Simulation summary

r²SCAN run on Mg₃Cu₄Ge₄ (space group Immm) finished: Vzz(Cu) = -1.61 ×10²¹ V/m², quadrupole asymmetry parameter for copper = 0.60, magnitude of CQ(Cu) = 8.54 MHz, highest-frequency Cu NQR line = 4.52 MHz
r²SCAN run on LiNiCr₄Se₈ (space group F4̄3m) finished: Vzz(Li) = 0.00 ×10²¹ V/m², Vzz(Ni) = 0.00 ×10²¹ V/m², Vzz(Cr) = -0.23 ×10²¹ V/m², quadrupole asymmetry parameter for chromium = 0.00, magnitude of CQ(Cr) = 0.817 MHz, highest-frequency Cr NQR line = 0.409 MHz
r2SCAN+rVV10 run on NaNpCl6 (space group C2/m) finished: Vzz(Na) = -0.36 ×10²¹ V/m², quadrupole asymmetry parameter for sodium = 0.51, magnitude of CQ(Na) = 0.899 MHz, highest-frequency Na NQR line = 0.469 MHz
r²SCAN run on Zr₆MnSb₂ (space group P6̄2m) finished: Vzz(Mn) = 3.13 ×10²¹ V/m², quadrupole asymmetry parameter for manganese = 0.05, magnitude of CQ(Mn) = 25.0 MHz, highest-frequency Mn NQR line = 7.48 MHz, Vzz(Sb) = 2.25 ×10²¹ V/m², quadrupole asymmetry parameter for antimony = 0.04
r2SCAN+rVV10 run on Pb₂InI₅ (space group I4/mcm) finished: Vzz(Pb) = 13.6 ×10²¹ V/m², quadrupole asymmetry parameter for lead = 0.50, Vzz(In) = 0.24 ×10²¹ V/m², quadrupole asymmetry parameter for indium = 0.00, magnitude of CQ(In) = 4.40 MHz, highest-frequency In NQR line = 0.733 MHz
r2SCAN+rVV10 run on C₅H₁₂BaCl₂O₁₁P₂ (space group C2/m) finished: Vzz(Ba) = -4.25 ×10²¹ V/m², quadrupole asymmetry parameter for barium = 0.76, magnitude of CQ(Ba) = 24.3 MHz, highest-frequency Ba NQR line = 13.3 MHz, Vzz(Cl) = 38.7 ×10²¹ V/m², quadrupole asymmetry parameter for chlorine = 0.01
r2SCAN+U run on Cr2O3F (space group Imma) finished: Vzz(F) = -10.8 ×10²¹ V/m², quadrupole asymmetry parameter for fluorine = 0.23
r²SCAN run on AcZn₂AlSi (space group Imm2) finished: Vzz(Ac) = 11.9 ×10²¹ V/m², quadrupole asymmetry parameter for actinium = 0.00, Vzz(Al) = -2.04 ×10²¹ V/m², quadrupole asymmetry parameter for aluminum = 0.86, magnitude of CQ(Al) = 7.24 MHz, highest-frequency Al NQR line = 1.96 MHz
r²SCAN run on K₂TeO₄ (space group Fddd) finished: Vzz(O) = 14.5 ×10²¹ V/m², quadrupole asymmetry parameter for oxygen = 0.08, magnitude of CQ(O) = 8.99 MHz, highest-frequency O NQR line = 2.69 MHz
r²SCAN run on Na₂CaP₂O₇ (space group P1̄) finished: Vzz(Ca) = 1.29 ×10²¹ V/m², quadrupole asymmetry parameter for calcium = 0.97, magnitude of CQ(Ca) = 1.27 MHz, highest-frequency Ca NQR line = 0.245 MHz
r²SCAN run on Y₂CuGe₂ (space group C2/m) finished: Vzz(Cu) = 1.21 ×10²¹ V/m², quadrupole asymmetry parameter for copper = 0.11, magnitude of CQ(Cu) = 6.42 MHz, highest-frequency Cu NQR line = 3.21 MHz
r²SCAN run on RuRhPt2 (space group R3m) finished: Vzz(Ru) = 2.00 ×10²¹ V/m², quadrupole asymmetry parameter for ruthenium = 0.00, magnitude of CQ(Ru) = 22.2 MHz, highest-frequency Ru NQR line = 6.67 MHz, Vzz(Rh) = 3.06 ×10²¹ V/m², quadrupole asymmetry parameter for rhodium = 0.00
r²SCAN run on AgGa(SO₄)₂ (space group C2/m) finished: Vzz(S) = -3.18 ×10²¹ V/m², quadrupole asymmetry parameter for sulfur = 0.22, magnitude of CQ(S) = 5.34 MHz, highest-frequency S NQR line = 2.69 MHz
r²SCAN run on Co₄Ni₄Rh (space group I4/mmm) finished: Vzz(Co) = -2.27 ×10²¹ V/m², quadrupole asymmetry parameter for cobalt = 0.09, magnitude of CQ(Co) = 23.1 MHz, highest-frequency Co NQR line = 4.94 MHz, Vzz(Ni) = 1.03 ×10²¹ V/m², quadrupole asymmetry parameter for nickel = 0.41
r2SCAN+rVV10 run on C₁₂H₂₀Cl₂ORuS (space group P1̄) finished: Vzz(Ru) = 8.46 ×10²¹ V/m², quadrupole asymmetry parameter for ruthenium = 0.13, magnitude of CQ(Ru) = 94.1 MHz, highest-frequency Ru NQR line = 28.1 MHz, Vzz(O) = 15.4 ×10²¹ V/m², quadrupole asymmetry parameter for oxygen = 0.10
r²SCAN run on Sr2Pd4PtSn3 (space group P-4m2) finished: Vzz(Sr) = 1.39 ×10²¹ V/m², quadrupole asymmetry parameter for strontium = 0.40, magnitude of CQ(Sr) = 10.2 MHz, highest-frequency Sr NQR line = 1.68 MHz
r²SCAN run on Ag₄PaF₁₀ (space group I4/m) finished: Vzz(Ag) = 3.45 ×10²¹ V/m², quadrupole asymmetry parameter for silver = 0.46
r2SCAN+U run on CrTi₂V₃(PO₄)₆ (space group P1) finished: Vzz(Cr) = 1.10 ×10²¹ V/m², quadrupole asymmetry parameter for chromium = 0.75, magnitude of CQ(Cr) = 3.99 MHz, highest-frequency Cr NQR line = 2.17 MHz
r²SCAN run on Ta₂Pd₉Ag (space group P4/mmm) finished: Vzz(Ta) = -1.12 ×10²¹ V/m², quadrupole asymmetry parameter for tantalum = 0.00, magnitude of CQ(Ta) = 86.1 MHz, highest-frequency Ta NQR line = 18.4 MHz, Vzz(Ag) = 2.17 ×10²¹ V/m², quadrupole asymmetry parameter for silver = 0.00
r²SCAN run on warwickite MgScO(BO₃) finished: Vzz(Mg) = -1.18 ×10²¹ V/m², quadrupole asymmetry parameter for magnesium = 0.89, magnitude of CQ(Mg) = 5.68 MHz, highest-frequency Mg NQR line = 1.53 MHz, Vzz(Sc) = 4.44 ×10²¹ V/m², quadrupole asymmetry parameter for scandium = 0.37
r²SCAN run on SrLa₃Ge₈ (space group P4̄m2) finished: Vzz(Sr) = 0.44 ×10²¹ V/m², quadrupole asymmetry parameter for strontium = 0.00, magnitude of CQ(Sr) = 3.21 MHz, highest-frequency Sr NQR line = 0.535 MHz
r²SCAN run on CaAgAu (space group C2/m) finished: Vzz(Ca) = 0.69 ×10²¹ V/m², quadrupole asymmetry parameter for calcium = 0.12, magnitude of CQ(Ca) = 0.683 MHz, highest-frequency Ca NQR line = 0.146 MHz, Vzz(Ag) = 5.19 ×10²¹ V/m², quadrupole asymmetry parameter for silver = 0.17
r2SCAN+U run on MnSbF₄ (space group I4₁/amd) finished: Vzz(Mn) = 2.78 ×10²¹ V/m², quadrupole asymmetry parameter for manganese = 0.00, magnitude of CQ(Mn) = 22.2 MHz, highest-frequency Mn NQR line = 6.66 MHz, Vzz(Sb) = -72.2 ×10²¹ V/m², quadrupole asymmetry parameter for antimony = 0.00
r²SCAN run on CeYCu2O2Te2 (space group P4mm) finished: Vzz(Y) = 10.3 ×10²¹ V/m², quadrupole asymmetry parameter for yttrium = 0.06, Vzz(Cu) = 0.64 ×10²¹ V/m², quadrupole asymmetry parameter for copper = 0.85, magnitude of CQ(Cu) = 3.39 MHz, highest-frequency Cu NQR line = 1.89 MHz